DFT results

## TiSi2C3 [P3m1]
DFT-PBEsol results
standard entropy at 298.15 K: 67.68 J/(mol K)

## stishovite (SiO2) [P4_2/mnm]
DFT-PBEsol results
standard entropy at 298.15 K: 25.263 J/(mol K)
experiment: standard entropy = 6.13 cal/(mol K) (stishovite, 298 K)

## hcp Ir
PET-OMAD-S (machine-learned potential) results
standard entropy at 298.15 K: 35.53 J/(mol K)
experiment: Ir (fcc, Fm-3m): standard entropy = 35.48 J/(mol K) (298.15 K)

## CdAlSbTe [R3m]
PET-OMAD-S (machine-learned potential) results
standard entropy at 298.15 K: 157.88 J/(mol K)

## CoSi [C2/m]
DFT-PBEsol results
remark: doubtful: it relaxed to a cell whose proportions differ from the given one's by over 8%
standard entropy at 298.15 K: 48.18 J/(mol K)
experiment: CoSi (P213): standard entropy = 10.3 cal/(mol K) (single crystal, 298 K)

## rhombohedral BaTiO3 [R3m], at 4 GPa
DFT-PBEsol results
standard entropy at 298.15 K: 104.85 J/(mol K)
experiment: BaTiO3 (P4mm) at ambient pressure: standard entropy = 107.9 J/(mol K) (298 K)

## SrSe [P63/mmc]
DFT-PBEsol results
standard entropy at 298.15 K: 82.98 J/(mol K)

## PtAl4 [I4/mmm]
PET-OMAD-S (machine-learned potential) results
standard entropy at 298.15 K: 148.40 J/(mol K)